With r²SCAN+rVV10, we obtain for Sr7Bi3N2 (Cmmm) a lightness in the CIE L*a*b* color space of 61, a redness (a*) of -2, a b* (CIELAB color) of -5 and a CIELAB chroma C* of 6.
With r2SCAN meta-GGA, we obtain for Pd4Cu3Si (palladium copper silicide) (I4/mmm, no. 139) a lightness in the CIE L*a*b* color space of 81, a redness (a*) of 1, a b* (CIELAB color) of 8 and a CIELAB chroma C* of 8.
With r2SCAN meta-GGA, we obtain for Rh2HfAl intermetallic (I4/mmm, no. 139) a lightness in the CIE L*a*b* color space of 73, a redness (a*) of 4, a b* (CIELAB color) of 9 and a CIELAB chroma C* of 10.
Calculations on CaRuIn5 intermetallic (P4/mmm, no. 123) with r2SCAN meta-GGA yield a lightness in the CIE L*a*b* color space of 83, a redness (a*) of -3, a b* (CIELAB color) of 0.00 and a CIELAB chroma C* of 3.
Calculations on Pd8SnBi2 intermetallic (Immm, no. 71) with r2SCAN meta-GGA yield a lightness in the CIE L*a*b* color space of 82, a redness (a*) of 1, a b* (CIELAB color) of 5 and a CIELAB chroma C* of 5.
Calculations on Sc2IrAl3 intermetallic (R-3m, no. 166) with r2SCAN meta-GGA yield a lightness in the CIE L*a*b* color space of 80, a redness (a*) of -3, a b* (CIELAB color) of 14 and a CIELAB chroma C* of 15.
Calculations on CaGaSn (P3m1) with r2SCAN meta-GGA yield a lightness in the CIE L*a*b* color space of 73, a redness (a*) of 6, a b* (CIELAB color) of 1 and a CIELAB chroma C* of 6.
With r2SCAN meta-GGA, we obtain for Mg5Zn2In (I4/mcm) a lightness in the CIE L*a*b* color space of 93, a redness (a*) of 0.00, a b* (CIELAB color) of 0.00 and a CIELAB chroma C* of 0.00.